{"compound": "orthorhombic BaNi2Ge", "space_group": "#59", "method": "r²SCAN", "one-dimensional rms displacement of Ba atoms at 298 K [Å]": 0.119, "one-dimensional rms displacement of Ni atoms at 298 K [Å]": 0.097, "one-dimensional rms displacement of Ge atoms at 298 K [Å]": 0.097}
{"compound": "trigonal Li3GdP2", "space_group": "#164", "method": "r²SCAN", "one-dimensional rms displacement of Li atoms at 298 K [Å]": 0.125, "one-dimensional rms displacement of Gd atoms at 298 K [Å]": 0.076, "one-dimensional rms displacement of P atoms at 298 K [Å]": 0.080}
{"compound": "CuCo2O4", "space_group": "Imma", "method": "r2SCAN+U", "one-dimensional rms displacement of Cu atoms at 298 K [Å]": 0.059, "one-dimensional rms displacement of Co atoms at 298 K [Å]": 0.060, "one-dimensional rms displacement of O atoms at 298 K [Å]": 0.067}
{"compound": "tetragonal MgZnSi2P4", "space_group": "#82", "method": "r²SCAN", "one-dimensional rms displacement of Mg atoms at 298 K [Å]": 0.101, "one-dimensional rms displacement of Zn atoms at 298 K [Å]": 0.099, "one-dimensional rms displacement of Si atoms at 298 K [Å]": 0.079, "one-dimensional rms displacement of P atoms at 298 K [Å]": 0.083}
{"compound": "cubic ordered Mg0.25Cd0.75Se", "space_group": "#215", "method": "r2SCAN+rVV10", "one-dimensional rms displacement of Mg atoms at 298 K [Å]": 0.137, "one-dimensional rms displacement of Cd atoms at 298 K [Å]": 0.148, "one-dimensional rms displacement of Se atoms at 298 K [Å]": 0.130}
{"compound": "tetragonal Ag2HgGeTe4", "space_group": "#82", "method": "r2SCAN+rVV10", "one-dimensional rms displacement of Ag atoms at 298 K [Å]": 0.198, "one-dimensional rms displacement of Hg atoms at 298 K [Å]": 0.203, "one-dimensional rms displacement of Ge atoms at 298 K [Å]": 0.123, "one-dimensional rms displacement of Te atoms at 298 K [Å]": 0.149}
{"compound": "Sr2Ti4O9F2", "space_group": "C2/m", "method": "r²SCAN", "one-dimensional rms displacement of Sr atoms at 298 K [Å]": 0.099, "one-dimensional rms displacement of Ti atoms at 298 K [Å]": 0.067, "one-dimensional rms displacement of O atoms at 298 K [Å]": 0.092, "one-dimensional rms displacement of F atoms at 298 K [Å]": 0.100}
{"compound": "LiLa2ReO6", "space_group": "P21/c", "method": "r²SCAN", "one-dimensional rms displacement of Li atoms at 298 K [Å]": 0.124, "one-dimensional rms displacement of La atoms at 298 K [Å]": 0.082, "one-dimensional rms displacement of Re atoms at 298 K [Å]": 0.065, "one-dimensional rms displacement of O atoms at 298 K [Å]": 0.091}
{"compound": "tetragonal silver gallium diselenide", "space_group": "#115", "method": "r2SCAN+rVV10", "one-dimensional rms displacement of Ag atoms at 298 K [Å]": 0.202, "one-dimensional rms displacement of Ga atoms at 298 K [Å]": 0.118, "one-dimensional rms displacement of Se atoms at 298 K [Å]": 0.131}
{"compound": "tetragonal MgFe3Cr8O16", "space_group": "#115", "method": "r2SCAN+U", "one-dimensional rms displacement of Mg atoms at 298 K [Å]": 0.069, "one-dimensional rms displacement of Fe atoms at 298 K [Å]": 0.079, "one-dimensional rms displacement of Cr atoms at 298 K [Å]": 0.058, "one-dimensional rms displacement of O atoms at 298 K [Å]": 0.068}
{"compound": "Co2AlSi2", "space_group": "P-3m1", "method": "r²SCAN", "one-dimensional rms displacement of Co atoms at 298 K [Å]": 0.058, "one-dimensional rms displacement of Al atoms at 298 K [Å]": 0.070, "one-dimensional rms displacement of Si atoms at 298 K [Å]": 0.066}
{"compound": "La2TeO6", "space_group": "P212121", "method": "r²SCAN", "one-dimensional rms displacement of La atoms at 298 K [Å]": 0.072, "one-dimensional rms displacement of Te atoms at 298 K [Å]": 0.063, "one-dimensional rms displacement of O atoms at 298 K [Å]": 0.094}
{"compound": "CaCoFeF6", "space_group": "P42nm", "method": "r2SCAN+U", "one-dimensional rms displacement of Ca atoms at 298 K [Å]": 0.099, "one-dimensional rms displacement of Co atoms at 298 K [Å]": 0.087, "one-dimensional rms displacement of Fe atoms at 298 K [Å]": 0.089, "one-dimensional rms displacement of F atoms at 298 K [Å]": 0.127}
{"compound": "monoclinic Li2CrF6", "space_group": "#14", "method": "r2SCAN+U", "one-dimensional rms displacement of Li atoms at 298 K [Å]": 0.127, "one-dimensional rms displacement of Cr atoms at 298 K [Å]": 0.079, "one-dimensional rms displacement of F atoms at 298 K [Å]": 0.108}
{"compound": "defect chalcopyrite cadmium indium telluride", "space_group": "#82", "method": "r2SCAN+rVV10", "one-dimensional rms displacement of Cd atoms at 298 K [Å]": 0.144, "one-dimensional rms displacement of In atoms at 298 K [Å]": 0.132, "one-dimensional rms displacement of Te atoms at 298 K [Å]": 0.128}
{"compound": "Lu2Si2O7", "space_group": "P21/c", "method": "r²SCAN", "one-dimensional rms displacement of Lu atoms at 298 K [Å]": 0.066, "one-dimensional rms displacement of Si atoms at 298 K [Å]": 0.062, "one-dimensional rms displacement of O atoms at 298 K [Å]": 0.086}
{"compound": "rock-salt lutetium monobismuthide", "method": "r2SCAN+rVV10", "one-dimensional rms displacement of Lu atoms at 298 K [Å]": 0.096, "one-dimensional rms displacement of Bi atoms at 298 K [Å]": 0.088}
{"compound": "monoclinic barium selenate", "space_group": "#14", "method": "r²SCAN", "one-dimensional rms displacement of Ba atoms at 298 K [Å]": 0.099, "one-dimensional rms displacement of Se atoms at 298 K [Å]": 0.093, "one-dimensional rms displacement of O atoms at 298 K [Å]": 0.134}
{"compound": "Gd2CuO4", "space_group": "Cmce", "method": "r²SCAN", "one-dimensional rms displacement of Gd atoms at 298 K [Å]": 0.074, "one-dimensional rms displacement of Cu atoms at 298 K [Å]": 0.071, "one-dimensional rms displacement of O atoms at 298 K [Å]": 0.088}
{"compound": "monoclinic CuNiO2", "space_group": "#12", "method": "r2SCAN+U", "one-dimensional rms displacement of Cu atoms at 298 K [Å]": 0.071, "one-dimensional rms displacement of Ni atoms at 298 K [Å]": 0.065, "one-dimensional rms displacement of O atoms at 298 K [Å]": 0.074}
{"compound": "orthorhombic Ba2LaO3", "space_group": "#71", "method": "r²SCAN", "one-dimensional rms displacement of Ba atoms at 298 K [Å]": 0.086, "one-dimensional rms displacement of La atoms at 298 K [Å]": 0.086, "one-dimensional rms displacement of O atoms at 298 K [Å]": 0.107}
{"compound": "monoclinic Fe6Ga5", "space_group": "#12", "method": "r²SCAN", "one-dimensional rms displacement of Fe atoms at 298 K [Å]": 0.078, "one-dimensional rms displacement of Ga atoms at 298 K [Å]": 0.088}
{"compound": "monoclinic Ag2MgF8", "space_group": "#14", "method": "r²SCAN", "one-dimensional rms displacement of Ag atoms at 298 K [Å]": 0.103, "one-dimensional rms displacement of Mg atoms at 298 K [Å]": 0.106, "one-dimensional rms displacement of F atoms at 298 K [Å]": 0.137}
{"compound": "monoclinic SmSnF7", "space_group": "#14", "method": "r²SCAN", "one-dimensional rms displacement of Sm atoms at 298 K [Å]": 0.075, "one-dimensional rms displacement of Sn atoms at 298 K [Å]": 0.075, "one-dimensional rms displacement of F atoms at 298 K [Å]": 0.124}
{"compound": "MgP2", "space_group": "P43212", "method": "r²SCAN", "one-dimensional rms displacement of Mg atoms at 298 K [Å]": 0.111, "one-dimensional rms displacement of P atoms at 298 K [Å]": 0.102}
{"compound": "tetragonal CuZn2InSe4", "space_group": "#121", "method": "r²SCAN", "one-dimensional rms displacement of Cu atoms at 298 K [Å]": 0.131, "one-dimensional rms displacement of Zn atoms at 298 K [Å]": 0.116, "one-dimensional rms displacement of In atoms at 298 K [Å]": 0.107, "one-dimensional rms displacement of Se atoms at 298 K [Å]": 0.100}
{"compound": "triclinic C8H6O6Pb", "space_group": "#2", "method": "r2SCAN+rVV10", "one-dimensional rms displacement of Pb atoms at 298 K [Å]": 0.118, "one-dimensional rms displacement of H atoms at 298 K [Å]": 0.174, "one-dimensional rms displacement of C atoms at 298 K [Å]": 0.112, "one-dimensional rms displacement of O atoms at 298 K [Å]": 0.140}
{"compound": "β-manganese(II) tetraborate", "method": "r2SCAN+U", "one-dimensional rms displacement of Mn atoms at 298 K [Å]": 0.067, "one-dimensional rms displacement of B atoms at 298 K [Å]": 0.059, "one-dimensional rms displacement of O atoms at 298 K [Å]": 0.061}
{"compound": "tetragonal CaCo2As2", "space_group": "#139", "method": "r²SCAN", "one-dimensional rms displacement of Ca atoms at 298 K [Å]": 0.089, "one-dimensional rms displacement of Co atoms at 298 K [Å]": 0.079, "one-dimensional rms displacement of As atoms at 298 K [Å]": 0.075}
{"compound": "cubic BFN", "space_group": "#225", "method": "r2SCAN+U", "one-dimensional rms displacement of Ba atoms at 298 K [Å]": 0.072, "one-dimensional rms displacement of Fe atoms at 298 K [Å]": 0.067, "one-dimensional rms displacement of Nb atoms at 298 K [Å]": 0.054, "one-dimensional rms displacement of O atoms at 298 K [Å]": 0.080}
{"compound": "Zr3Ni4Sb2As2", "space_group": "I-42m", "method": "r²SCAN", "one-dimensional rms displacement of Zr atoms at 298 K [Å]": 0.064, "one-dimensional rms displacement of Ni atoms at 298 K [Å]": 0.074, "one-dimensional rms displacement of Sb atoms at 298 K [Å]": 0.066, "one-dimensional rms displacement of As atoms at 298 K [Å]": 0.074}
{"compound": "tetragonal SrMg14NiO16", "space_group": "#123", "method": "r2SCAN+U", "one-dimensional rms displacement of Sr atoms at 298 K [Å]": 0.069, "one-dimensional rms displacement of Mg atoms at 298 K [Å]": 0.070, "one-dimensional rms displacement of Ni atoms at 298 K [Å]": 0.061, "one-dimensional rms displacement of O atoms at 298 K [Å]": 0.076}